Computed values

1. Pt-Co-Ni compound PtCoNi6 (P4/mmm): PET-OMat-S (machine-learned potential) cell volume V 91.71 Å³, number of atoms in the cell 8
2. ScNbSe4 (C2/m): MACE-MPA-0 (machine-learned potential) cell volume V 670.6 Å³, number of formula units Z 4
3. bismuth niobium oxide BiNb3O9 (P21/m): hybrid DFT (HSE06) volume of the conventional unit cell 334.4 Å³, number of atoms in the cell 26
4. BaNH (barium imide) (Pnna): hybrid DFT (HSE06) cell volume (24 atoms) 406.8 Å³, volume per atom 16.95 Å³
5. Ba3Si2As4 (C2/c): DFT (r2SCAN) cell volume (36 atoms) 1106 Å³, volume per atom 30.72 Å³
6. Sc6GeSe2S3 (C2/m): DFT-PBEsol unit cell volume 442.1 Å³, number of formula units Z 2
7. strontium palladium indium germanide Sr2Pd4InGe3 (P-4m2): DFT (r2SCAN) unit cell volume 205.4 Å³, number of formula units Z 1, volume per atom 20.54 Å³
8. WO3 (tungsten trioxide) (Pnma): r²SCAN+rVV10 volume of the conventional unit cell 196.0 Å³, number of formula units Z 4
9. ZrWS4 (P-6m2): GFN1-xTB (tight binding) (remark: doubtful: it relaxed to a cell whose proportions differ from the given one's by over 8%) cell volume 114.2 Å³, number of formula units Z 1
10. yttrium germanide YGe3 (Cmcm): DFT (r2SCAN) unit cell volume 330.7 Å³, number of atoms in the cell 16
11. YGaAl4N6 (Cm): DFT-PBEsol unit-cell volume (24 atoms) 280.7 Å³, volume per atom 11.70 Å³
12. SrGeSe3 (R32): MACE-MPA-0 (machine-learned potential) unit cell volume (hexagonal axes) 849.4 Å³, number of atoms in the cell 30
13. GaScN2 (P-4m2): PBE+D3(BJ) volume of the unit cell 51.60 Å³, number of atoms in the cell 4
14. yttrium silver telluride YAg5Te4 (P-1): r²SCAN+rVV10 volume of the unit cell (20 atoms) 524.0 Å³, volume per atom 26.20 Å³
15. Ba-Ag-Au-Bi compound Ba2AgAu6Bi (C2/m): DFT (r2SCAN) volume of the unit cell (20 atoms) 534.0 Å³
16. Cd5ZnS2Te4 (Cm): hybrid DFT (HSE06) unit cell volume (24 atoms) 736.5 Å³
17. Ti-V compound Ti3V2 (R-3m): SOGGA11 conventional cell volume (hexagonal axes) 248.6 Å³, number of atoms in the cell 15
18. PdPtF6 (P21/c): DFT (r2SCAN) unit cell volume 216.8 Å³, number of atoms in the cell 16
19. Nb-Mn-Ni compound NbMn2Ni9 (P4/mmm): DFT (r2SCAN) volume of the conventional unit cell (12 atoms) 138.1 Å³
20. ordered AgAlS0.5Se1.5 (C2): r²SCAN+rVV10+SOC conventional cell volume (16 atoms) 371.5 Å³, volume per atom 23.22 Å³
21. Pt-Pd compound PtPd (P-6m2): DFT-PBEsol conventional cell volume 29.67 Å³, number of atoms in the cell 2, volume per atom 14.83 Å³
22. lead tin telluride Pb7SnTe8 (Fm-3m): DFT-PBEsol volume of the unit cell 2122 Å³, number of atoms in the cell 64, volume per atom 33.15 Å³
23. Ba-Ga compound Ba5Ga (P4/mmm): DFT (r2SCAN) cell volume 330.5 Å³, number of formula units Z 1, volume per atom 55.09 Å³
24. Ti-W compound Ti5W (P4/mmm): DFT (r2SCAN) volume of the conventional unit cell (Z = 1) 101.7 Å³
25. Si2GeO6 (C222): PET-OMat-S (machine-learned potential) unit cell volume (18 atoms) 268.0 Å³
26. tungsten rhenium phosphide WReP (F-43m): rev-vdW-DF2 volume of the conventional unit cell 199.2 Å³, number of atoms in the cell 12
27. barium strontium oxide Ba2SrO3 (P-3m1): rigid-ion Morse (force field) unit cell volume (6 atoms) 116.7 Å³
28. MgCdZn2O4 (R3m): DFT (LDA) unit cell volume (hexagonal axes) 298.0 Å³, number of atoms in the cell 24
29. TlCaSiF7 (Cmcm): DFT (r2SCAN) cell volume V 659.6 Å³, number of formula units Z 4
30. Zn3SSeTe (Imm2): DFT-PBEsol cell volume V (12 atoms) 276.4 Å³
31. CaAl4O7 (C2/c): MS2 unit cell volume 595.7 Å³, number of atoms in the cell 48
32. Ba12Lu22AgScO48 (Pm): DFT (r2SCAN) volume of the unit cell 1253 Å³, number of atoms in the cell 84, volume per atom 14.92 Å³